r2SCAN with HSE06 band edges predicts that NbAu2 deposited on InGaP2 (001) (remark: this method failed its lab check) has an electron barrier of 0.76 eV and a hole barrier of 0.98 eV.

r2SCAN+rVV10 with HSE06 band edges predicts that I4/mcm Zr2Si(101) on P63mc GaN(10-10) (remark: this method failed a lab check: a barrier's change between two metals on one substrate) has an electron barrier of 0.950 eV and a hole barrier of 2.25 eV.